DFT results

| formula | symmetry | case | method | remark | computed band gap [eV] |
|---|---|---|---|---|---|
| TaPd3Zn2 | P4/mmm | - | r2SCAN | - | 0.0 |
| orthorhombic AgMg<sub>2</sub>Pd<sub>3</sub>Zn<sub>2</sub> | Fmmm | - | r2SCAN | doubtful: it relaxed to a cell whose proportions differ from the given one's by over 8% | 0.0 |
| tetragonal N<sub>7</sub>P<sub>3</sub>Sc<sub>2</sub> | P-42<sub>1</sub>m | - | HSE06 | - | 4.2 |
| LaSeO3F | P21/m | (010) surface, 3.7 Å film | HSE06 | - | 4.8 |
| cubic Ag<sub>3</sub>Br<sub>4</sub>Cu | P-43m | - | r²SCAN+D3(BJ) | - | 0.9 |
| SrTeO4 | Pbcn | - | DD-RSH-CAM with spin-orbit coupling | - | 6.6 |
| orthorhombic Bi<sub>2</sub>InS<sub>4</sub> | Pbam | - | r²SCAN+rVV10 | - | 0.0 |
| trigonal AlAsCsH | P3m1 | +2.4% biaxial strain in the (0001) plane | HSE06 | - | 2.4 |